Simulation summary

* rhombohedral MgHgS2 [R3m]: LDA cell volume V (hexagonal axes) 279.8 Å³, number of atoms in the cell 12
* trigonal CsVMo2O8 [P-3m1]: PBE+U cell volume V (Z = 1) 227.7 Å³